First-principles data

According to PBEsol+DMFT, Mg3Y4Co2 in P2/m has an electronic specific-heat coefficient γ of 22.284 mJ/(mol K²).
According to PBEsol+DMFT, Ni₂Cu₂Ti in I4/mmm (same cell size and shape as TiCu₂Al₂) has an electronic specific-heat coefficient γ of 26.375 mJ/(mol K²).
According to PBEsol+DMFT, VNbS₄ in C2/m has an electronic specific-heat coefficient γ of 24.030 mJ/(mol K²).
According to PBEsol+DMFT, PbFeTi in Cmcm has an electronic specific-heat coefficient γ of 12.159 mJ/(mol K²).
At the PBEsol+DMFT level, Cu₃RhTi₄ in P4mm shows an electronic specific-heat coefficient γ of 14.336 mJ/(mol K²).
According to PBEsol+DMFT, Sn₂CuAu₂Co in Immm (under uniaxial strain of -0.75% in the [100] direction) (remark: not the ground state) has an electronic specific-heat coefficient γ of 16.470 mJ/(mol K²).
According to PBEsol+DMFT, Ni₅Co in P4/mmm (under uniaxial strain of -0.8% in the [110] direction) has an electronic specific-heat coefficient γ of 132.42 mJ/(mol K²).
According to PBEsol+DMFT, V₄NiCoSe₈ in P1̄ has an electronic specific-heat coefficient γ of 62.16 mJ/(mol K²).
According to PBEsol+DMFT, SnV in P6/mmm (under biaxial strain of +2% in the (101̄0) plane, other dimensions fixed) has an electronic specific-heat coefficient γ of 8.274 mJ/(mol K²).
According to PBEsol+DMFT, Al₄NbLu in F4̄3m has an electronic specific-heat coefficient γ of 1.182 mJ/(mol K²).
At the PBEsol+DMFT level, CoZr₃Hf₃Sb₂ in P6̄2m shows an electronic specific-heat coefficient γ of 17.037 mJ/(mol K²).
At the PBEsol+DMFT level, ordered Pd₃Te₁.₅Se₀.₅ in R3 shows an electronic specific-heat coefficient γ of 4.050 mJ/(mol K²).
According to PBEsol+DMFT, Nb₃Ba₂O₈ in C2/m has an electronic specific-heat coefficient γ of 17.47 mJ/(mol K²).
According to PBEsol+DMFT, Al₇Co in P2/m has an electronic specific-heat coefficient γ of 10.728 mJ/(mol K²).
At the PBEsol+DMFT level, the (110) face of InTi₃ in Fm3̄m (6.9 Å slab) shows an electronic specific-heat coefficient γ of 49.36 mJ/(mol K²).
According to PBEsol+DMFT, ordered W₀.₈Mo₀.₂C in Amm2 has an electronic specific-heat coefficient γ of 0.734 mJ/(mol K²).
According to PBEsol+DMFT, PdCo₃Mn in Imm2 has an electronic specific-heat coefficient γ of 66.35 mJ/(mol K²).
According to PBEsol+DMFT, CuPbO₂ in Cmmm (same cell size and shape as CaCuO₂) has an electronic specific-heat coefficient γ of 4.104 mJ/(mol K²).
At the PBEsol+DMFT level, RuCrW₂N₄ in P3m1 shows an electronic specific-heat coefficient γ of 17.040 mJ/(mol K²).
According to PBEsol+DMFT, Al₂Co₂Si in P3̄m1 has an electronic specific-heat coefficient γ of 8.885 mJ/(mol K²).
According to PBEsol+DMFT, the (100) face of Al₆Ti in C2/m (4.7 Å slab) has an electronic specific-heat coefficient γ of 13.321 mJ/(mol K²).
At the PBEsol+DMFT level, a sheet of Ni2AsSe2 in P63/mmc (1 layer) shows an electronic specific-heat coefficient γ of 6.390 mJ/(mol K²).
According to PBEsol+DMFT, Cd₃Ru₂Y in P6/mmm has an electronic specific-heat coefficient γ of 20.754 mJ/(mol K²).
At the PBEsol+DMFT level, ordered CoAl₀.₅In₀.₅ in P3̄m1 (same cell size and shape as Rh₂AlIn) shows an electronic specific-heat coefficient γ of 8.648 mJ/(mol K²).